DFT results

We ran LDA on Y3GaC (#221) and found that its unit cell volume (5 atoms) is 108.0 Å³.
When Ga5As3S3 (#33) is calculated with r2SCAN+rVV10, the cell volume (Z = 4) is 990.9 Å³.
When MgYPt2 (#225) is calculated with SCAN, the unit cell volume is 291.5 Å³ and the number of formula units Z is 4.
We ran LAK on matlockite PbFCl and found that its volume of the unit cell (6 atoms) is 124.8 Å³.
We ran PET-MAD-S 1.6 (machine-learned potential) on VMoSi3C5 (P3m1) and found that its unit cell volume (10 atoms) is 110.7 Å³ and its volume per atom is 11.07 Å³.
We ran r2SCAN on LiBa2ScO4 (P4/mmm) and found that its unit cell volume (Z = 1) is 136.0 Å³ and its volume per atom is 17.00 Å³.
We ran PBEsol on AuCuSn2 (#58) and found that its cell volume V (8 atoms) is 163.9 Å³.
We ran LDA on YAgSi (P63/mmc) and found that its unit cell volume is 117.0 Å³ and its number of formula units Z is 2.